* CsNa2PSe4 (I-42m): r²SCAN+rVV10 volume of the unit cell (16 atoms) 485.4 Å³, volume per atom 30.34 Å³
* Mo2WPd3AlGe2 (Pm, No. 6): SevenNet-0 (machine-learned potential) unit-cell volume 139.5 Å³, number of formula units Z 1, volume per atom 15.50 Å³
* Be2Ge2AsP3 (C2, No. 5): r2SCAN conventional cell volume 288.3 Å³, number of formula units Z 2
* Ga4N3As (Pmm2, No. 25): PET-OMat-S (machine-learned potential) cell volume V 112.7 Å³, number of formula units Z 1
* NbReS4 (P-6m2, No. 187): PBE+D3(BJ) conventional cell volume (6 atoms) 106.4 Å³
* ordered Mg0.5Zn0.5La (P4/mmm, No. 123): vdW-DF2 volume of the conventional unit cell 123.1 Å³, number of atoms in the cell 4
* MgTeO4 (P21/c, No. 14): HSE06 volume of the unit cell (Z = 2) 133.2 Å³
* La2Pd4Pt3AuAg2 (Pm, No. 6): PBEsol conventional cell volume (Z = 1) 217.8 Å³
* HfSn3O8 (C222, No. 21): SevenNet-l3i5 (machine-learned potential) volume of the unit cell (24 atoms) 341.2 Å³, volume per atom 14.22 Å³
* CoNi7 (P-6m2, No. 187): r2SCAN volume of the conventional unit cell (Z = 1) 84.41 Å³
* RuNi2Si6 (Immm, No. 71): PET-OMat-S (machine-learned potential) unit-cell volume (18 atoms) 250.4 Å³, volume per atom 13.91 Å³
* Rb2AgF3 (Immm, No. 71): vdW-DF3-opt1 conventional cell volume 226.7 Å³, number of formula units Z 2
* CsGaPo2 (I4/mcm, No. 140): HSE06 volume of the unit cell (16 atoms) 653.6 Å³
* ordered Mg0.5Cd0.5Se (P3m1, No. 156): PBE volume of the conventional unit cell (4 atoms) 113.4 Å³
* BiSbS3 (Cm): PBE+D3(BJ) volume of the unit cell 482.5 Å³, number of atoms in the cell 20
* PdBr2F (Immm, No. 71): HSE06+D3 cell volume V 169.7 Å³, number of atoms in the cell 8
* InAl2BAs4 (R3m, No. 160): PET-OMAD-S (machine-learned potential) unit cell volume (hexagonal axes) 523.8 Å³, number of atoms in the cell 24
* Ba7Bi3N2 (I4/mmm, No. 139): r2SCAN conventional cell volume (Z = 2) 871.2 Å³
* CaAgGa3 (I-4m2, No. 119): WC volume of the unit cell (Z = 2) 197.8 Å³
* potassium diiodoaurate (I-42m, No. 121): r²SCAN+rVV10 cell volume V (16 atoms) 605.6 Å³
* Fe2Co3Cu3 (P4mm, No. 99): SevenNet-0 (machine-learned potential) volume of the conventional unit cell (8 atoms) 91.33 Å³
* CuCdBS3 (Cc, No. 9): r²SCAN+rVV10 cell volume V (24 atoms) 441.6 Å³
* ordered InP0.2As0.8 (I-4m2, No. 119): SevenNet-l3i5 (machine-learned potential) cell volume V 580.5 Å³, number of atoms in the cell 20, volume per atom 29.03 Å³
* Al5In3P2Bi2Sb4 (Cm, No. 8): PET-OMat-S (machine-learned potential) volume of the unit cell 976.3 Å³, number of atoms in the cell 32, volume per atom 30.51 Å³
* Hf4Pt3Ag (Pm, No. 6): r²SCAN+rVV10 cell volume V (Z = 1) 149.9 Å³
* Sr2BiNiO6 (P21/c, No. 14): r2SCAN unit-cell volume 256.6 Å³, number of formula units Z 2
* hcp cadmium: r2SCAN unit-cell volume (2 atoms) 44.24 Å³
* Rb2SnTe4 (P21/m, No. 11): r²SCAN+rVV10 unit-cell volume (14 atoms) 579.0 Å³
* Ca2LaMn3O9 (Pnma): r²SCAN+U unit cell volume 657.0 Å³, number of atoms in the cell 60
* Na2BaV2O7 (R32): r2SCAN unit cell volume (hexagonal axes) 702.4 Å³, number of formula units Z 3
* Ba(N3)Cl (P21/m, No. 11): r²SCAN+rVV10 unit-cell volume 189.6 Å³, number of formula units Z 2
* ZrZnGe (P4/nmm, No. 129): r2SCAN unit cell volume 103.1 Å³, number of formula units Z 2